DFT results

With TM, we obtain for K2TiO3 in Imm2 a volume of the unit cell (Z = 2) of 184.7 Å³ and a volume per atom of 15.39 Å³.
Calculations on NaAcSb2 in P21/m with r2SCAN+rVV10 yield a volume of the unit cell (Z = 2) of 251.6 Å³.
Calculations on ScPO4 in F-43m with r2SCAN meta-GGA yield a volume of the unit cell (24 atoms) of 520.6 Å³.
Calculations on RbNaMg2F6 in Cmc21 with r2SCAN meta-GGA yield a volume of the unit cell of 505.6 Å³ and a number of atoms in the cell of 40.
Calculations on Ti4MnAu3 in P4/mmm with r2SCAN meta-GGA yield a volume of the unit cell (Z = 1) of 127.7 Å³.
With HSE06+D3, we obtain for MoSSe in Pnnm a volume of the unit cell of 227.2 Å³ and a number of atoms in the cell of 12.
With r2SCAN meta-GGA, we obtain for Hf2ZrCN2 in P-3m1 a volume of the unit cell of 72.03 Å³ and a number of atoms in the cell of 6.
Calculations on cotunnite-type CaH2 in Pnma with DFT (PBE) yield a volume of the unit cell (Z = 4) of 142.5 Å³.
With MS0, we obtain for NbRu5 in P-62m a volume of the unit cell (Z = 1) of 84.44 Å³.
With GFN1-xTB (tight binding), we obtain for NaAg4Br5 in I4/mmm a volume of the unit cell (Z = 2) of 497.0 Å³.
With r2SCAN+rVV10, we obtain for Zr(OH)2F2·5H2O in P2/c a volume of the unit cell of 358.6 Å³ and a number of formula units Z of 2.
Calculations on Fe2Co3PdNi2 in Pmm2 with DFT (PBE) yield a volume of the unit cell (Z = 1) of 93.77 Å³.
With PET-OMAD-S (machine-learned potential), we obtain for YGa3N4 in I-42m a volume of the unit cell of 204.8 Å³, a number of formula units Z of 2 and a volume per atom of 12.80 Å³.
With r2SCAN meta-GGA, we obtain for SrIn2Ge in P21/m a volume of the unit cell (8 atoms) of 226.0 Å³.
With HSE06 hybrid DFT, we obtain for α-Ta5Si3 in I4/mcm a volume of the unit cell (32 atoms) of 504.0 Å³.
With TM, we obtain for chalcopyrite-type CuPN2 a volume of the unit cell (Z = 4) of 152.7 Å³.
Calculations on TiNbNi in I4mm with AM05 yield a volume of the unit cell (Z = 2) of 88.17 Å³.
With SevenNet-0+D3(BJ) (machine-learned potential), we obtain for Zn2CdTe3 in Cmc21 a volume of the unit cell of 724.5 Å³, a number of formula units Z of 4 and a volume per atom of 30.19 Å³.
Calculations on Nb2Co3Zn2 in R-3m with PET-OMat-S (machine-learned potential) yield a volume of the unit cell (hexagonal axes, 21 atoms) of 300.6 Å³.
Calculations on Nb2SeSI2 in Imm2 with r2SCAN+rVV10 yield a volume of the unit cell of 622.1 Å³ and a number of formula units Z of 4.
Calculations on Ac3GeSe2 in Immm with r2SCAN meta-GGA yield a volume of the unit cell (12 atoms) of 396.5 Å³.
With HSE12s, we obtain for MgMnRu2 in R-3m (remark: doubtful) a volume of the unit cell (hexagonal axes) of 184.4 Å³ and a number of formula units Z of 3.
Calculations on Ba8CaSn7O16 in P1 with r2SCANh yield a volume of the unit cell of 628.5 Å³ and a number of formula units Z of 1.
Calculations on TaPd in Pm-3m with r2SCAN meta-GGA yield a volume of the unit cell (Z = 1) of 33.09 Å³.